{"formula": "yttrium nickel borocarbide (YNi2B2C)", "sg": "I4/mmm, no. 139", "xc": "DFT-r2SCAN", "theoretical energy band gap [eV]": 0.00, "measured": "band gap 0 eV (a metal, no gap)"}